Crystal, Space group, Case, Theory, Result
C54 TiSi2, -, "Nb_{Ti} center, dopant: Nb, 8.33%", r2SCAN, electronic density of states near the Fermi level (within about 0.4 eV) 0.317 states/eV per atom
NbMoN2, "Pmm2, No. 25", "C_{N} center (next to 2 Mo and 4 Nb), dopant: C, 12.5%", PBEsol, electronic density of states near the Fermi level (within about 0.4 eV) 0.322 states/eV per atom
Zr4InAlN2, "P-6m2, No. 187", at a (0001) biaxial strain of -2%, PBEsol, electronic density of states near the Fermi level (within about 0.4 eV) 0.374 states/eV per atom
LaPdPb2, "P4/mmm, No. 123", -, PBEsol, electronic density of states near the Fermi level (within about 0.4 eV) 0.609 states/eV per atom; isotropic shear modulus μ (Hill approximation) 26.46 GPa; aggregate Young's modulus Y (VRH) 70.80 GPa; maximum zone-centre vibrational frequency of the computational cell 149.9 1/cm; ν (Hill average) 0.338; polycrystalline P-wave velocity 3.147 km s⁻¹
RuOs3Si4, "Im-3m, No. 229", -, PBEsol, electronic density of states near the Fermi level (within about 0.4 eV) 0.153 states/eV per atom; isotropic shear modulus μ (Hill approximation) 135.5 GPa; aggregate Young's modulus Y (VRH) 354.3 GPa; maximum zone-centre vibrational frequency of the computational cell 328.3 1/cm; enthalpy of mixing ΔH_mix from the Pm-3m end members OsSi and RuSi 2.130 meV atom⁻¹; ν (Hill average) 0.307
CaF2-type CoSi2, -, "neutral N_{i} center, periodic cell with 48 atoms", r2SCAN, electronic density of states near the Fermi level (within about 0.4 eV) 0.251 states/eV per atom
bcc Mo, -, -, PBE, electronic density of states near the Fermi level (within about 0.4 eV) 0.653 states/eV per atom
NbRuCuAl, "Pmmm, No. 47", -, optB88-vdW, electronic density of states near the Fermi level (within about 0.4 eV) 0.551 states/eV per atom